rock-salt SiC [Fm-3m]
functional: PET-OMat-S (machine-learned potential)
cell volume V (Z = 4): 66.90 Å³

PdBr2 [C2/m]
functional: optB86b-vdW
cell volume V: 161.8 Å³
number of atoms in the cell: 6
volume per atom: 26.97 Å³